DFT results

PBEsol predicts that TaSb2 [I4/mcm] has a density of electronic states g(E) within roughly 0.2 eV on either side of the Fermi level of 0.607 states/eV per atom, an orientationally averaged unscreened plasma frequency of 4.346 eV, an in-plane Drude plasma frequency of 3.981 eV, a c-axis Drude plasma frequency of 4.997 eV, a product of resistivity and electron mean free path, averaged over directions of 13.40 10⁻¹⁶ Ω m² and a basal-plane resistivity scaling figure of merit (ρ0λ) of 16.32 10⁻¹⁶ Ω m².
PBE gives lead on the aluminum site in hexagonal AlVO4 (aluminium vanadate) [P6_3mc] (1-in-6 replacement) a cell length a of 5.699 Å, a cell length c of 9.508 Å, an average distance from the dopant site to its 4 nearest neighbors of 2.198 Å and a change in average atomic volume of 3.770 %.
LDA predicts that tetragonal ZrTi2C3 [I4/mmm] has a formation energy from the elements of -0.85 eV per atom.
HSE06 gives trigonal AuAg2TlS2 [P-31m] a mean atomic volume of 29.3 Å3/atom.
HSE06 predicts that rhombohedral YKTe2 [R-3m] has a calculated direct gap Eg^dir of 3.04 eV.
HSE06 gives monoclinic BiAg2HoTe4 [Pm] (remark: 4f levels left out) a calculated E_gap of 1.37 eV.
r²SCAN+rVV10 predicts that VW4S8Cl2 [P-3m1] has a theoretical density of 6.68 g/cc, a signed distance to the hull of all other phases (positive above) of 30 meV/atom and a cohesive energy Ec of 5.44 eV per atom.
r²SCAN+U gives tetragonal MoRh2O6 [P4_2/mnm] a theoretical density of 6.85 g/cc, a signed distance to the hull of all other phases (positive above) of -36 meV/atom and an electronic DOS g(EF) of 0.18 per eV per atom.